- LaRbS2 (R-3m): CHGNet 0.3.0 (machine-learned potential) cell volume (hexagonal axes) 372.8 Å³, number of formula units Z 3
- In$_2$PN (P3m1): PET-OMAD-S+D3(BJ) (machine-learned potential) cell volume 78.66 Å³, number of formula units Z 1, volume per atom 19.67 Å³
- Pb$_4$SnS$_2$Se$_3$ (Cm): PBEsol (remark: doubtful: it relaxed to a cell whose proportions differ from the given one's by over 8%) cell volume 537.1 Å³, number of formula units Z 2
- KTP-type potassium germanyl phosphate: r2SCAN cell volume 801.3 Å³, number of atoms in the cell 64
- CdZn$_6$O$_7$ (R3m): MACE-MPA-0 (machine-learned potential) cell volume (hexagonal axes, Z = 3) 546.2 Å³
- Pd$_2$VTe$_6$ (C2/m): r2SCAN+rVV10 cell volume (Z = 2) 458.8 Å³, volume per atom 25.49 Å³
- CoNi$_2$Cu (P4/mmm): r2SCAN cell volume 43.06 Å³, number of formula units Z 1
- Ti$_2$HfN$_3$ (Immm): r2SCAN+D3(BJ)-ATM cell volume 122.6 Å³, number of formula units Z 2, volume per atom 10.21 Å³
- SrZr(PO$_4$)$_2$ (P$\bar{3}$m1): r2SCAN cell volume (Z = 1) 168.6 Å³
- PN$_3$S$_2$Cl$_4$ (P1): r2SCAN+D4 cell volume (Z = 1) 226.3 Å³, volume per atom 22.63 Å³
- rock salt cobalt monohydride: PBE cell volume (Z = 4) 50.86 Å³
- LaAsTe (Pnma): r2SCAN+rVV10 cell volume (Z = 4) 341.5 Å³
- Ba$_2$Cu$_5$O$_{10}$ (P2/m): r2SCAN cell volume (17 atoms) 265.7 Å³
- TiCu2Si (P4/mmm): SevenNet-l3i5 (machine-learned potential) cell volume (Z = 1) 53.45 Å³
- PdH (F-43m): r2SCAN+rVV10 cell volume 73.52 Å³, number of formula units Z 4
- SnSi$_5$C$_6$ (R3): PBEsol cell volume (hexagonal axes, 36 atoms) 401.8 Å³